Simulation summary

Task: estimate the r2SCAN+D3(BJ) result for Sc2SeO in R-3m.
Answer: cell volume V (hexagonal axes) 180.9 Å³ and number of formula units Z 3

Task: estimate the r2SCAN+rVV10 result for La6IrCl11 in C2/m.
Answer: cell volume V 998.6 Å³ and number of atoms in the cell 36

Q: What does r2SCAN+rVV10 give for CrRuTe3 in Pmn2_1?
A: The cell volume V is 1847 Å³ and the number of formula units Z is 16.

Task: estimate the r2SCAN+rVV10 result for CsLuSe2 in P63/mmc.
Answer: cell volume V (8 atoms) 245.8 Å³

Task: estimate the HSE06+D3 result for NbFeSb in F-43m.
Answer: cell volume V 195.4 Å³ and number of atoms in the cell 12

Task: estimate the DFT-r2SCAN result for petedunnite (CaZnSi2O6) in C2/c.
Answer: cell volume V 444.0 Å³, number of atoms in the cell 40 and volume per atom 11.10 Å³

Task: estimate the DFT-PBEsol result for CuTiO3 in Pnma.
Answer: cell volume V (20 atoms) 194.4 Å³ and volume per atom 9.722 Å³

Q: What does MS0 give for CaHfSb2 in R3m?
A: The cell volume V (hexagonal axes) is 336.9 Å³ and the number of atoms in the cell is 12.

Task: estimate the DFT-r2SCAN result for SrSn2Sb2As2 in R-3m.
Answer: cell volume V (hexagonal axes, 21 atoms) 609.2 Å³

Q: What does PET-OMat-S (machine-learned potential) give for Hf2ZrRh in P4/mmm?
A: The cell volume V (4 atoms) is 79.66 Å³.

Q: What does DFT-r2SCAN give for Mn2Fe3Pd3 in R-3m (remark: not the ground state)?
A: The cell volume V (hexagonal axes) is 336.6 Å³ and the number of atoms in the cell is 24.

Q: What does DFT-r2SCAN give for AcRh2Si in Cmcm?
A: The cell volume V is 316.8 Å³ and the number of atoms in the cell is 16.